Q: What does DFT-r2SCAN give for IrWO6 (P21/c)?
A: The unit cell volume (Z = 2) is 204.8 Å³.

Task: estimate the DFT-PBEsol result for FeCo2NiB2 (Fmm2).
Answer: unit-cell volume 204.2 Å³ and number of formula units Z 4

Task: estimate the DFT-r2SCAN result for Sc3CoNi2 (Cmmm).
Answer: volume of the unit cell 375.4 Å³ and number of atoms in the cell 24

Q: What does PET-MAD-S 1.6 (machine-learned potential) give for Sr3CaAg8Al8 (I4mm)?
A: The conventional cell volume is 869.3 Å³ and the number of formula units Z is 2.

Q: What does DFT-PBE give for PrPt3Be (P4mm)?
A: The cell volume V is 88.05 Å³ and the number of formula units Z is 1.

Q: What does vdW-DF give for BaCuBSe3 (C2/m)?
A: The unit-cell volume (Z = 4) is 659.0 Å³.

Task: estimate the DFT-r2SCAN result for FeB-type EuCu.
Answer: volume of the conventional unit cell (Z = 4) 198.5 Å³

Q: What does DFT-r2SCAN give for Ba3Sr4Ge13 (Cmcm)?
A: The unit cell volume is 2165 Å³ and the number of atoms in the cell is 80.